Simulation summary

Ca$_{2}$(CN$_{2}$)F$_{2}$ (P-3m1) | HSE06+D3 | unit-cell volume (Z = 1) 97.79 Å³
Nb4Cu3 (I4/mmm) | GGA-PBEsol | volume of the conventional unit cell 210.0 Å³ | number of atoms in the cell 14 | volume per atom 15.00 Å³
NbRuRhAl (I-4m2) | r²SCAN | conventional cell volume (8 atoms) 117.9 Å³
Mg$_{3}$Ni$_{3}$As$_{4}$ (P-43m) | AM05 | cell volume V 180.5 Å³ | number of formula units Z 1 | volume per atom 18.05 Å³
CdZn (Pm-3m) | GGA-PBEsol | unit cell volume 35.86 Å³ | number of formula units Z 1
α-germanium nitride | PET-OMat-S (machine-learned potential) | cell volume V 357.6 Å³ | number of atoms in the cell 28
Cs6Sc8O15 (C2/m) | LDA | conventional cell volume 914.7 Å³ | number of formula units Z 2
Sr$_{2}$ZrPtO$_{6}$ (I4/m) | WC | volume of the unit cell 259.4 Å³ | number of atoms in the cell 20
Zr$_{3}$Ti$_{2}$Si$_{3}$ (P6$_{3}$/mcm) | GGA-PBEsol | unit cell volume 273.1 Å³ | number of formula units Z 2 | volume per atom 17.07 Å³
Lu$_{3}$Al$_{5}$C$_{6}$ (P31m) | r²SCAN+rVV10 | unit cell volume 179.1 Å³ | number of formula units Z 1
Nb$_{3}$Se$_{2}$S$_{4}$ (P4$_{2}$/n) | r²SCAN | unit cell volume 773.6 Å³ | number of atoms in the cell 36
Ca2LaBiO6 (R-3) | r²SCAN | cell volume (hexagonal axes) 462.1 Å³ | number of atoms in the cell 30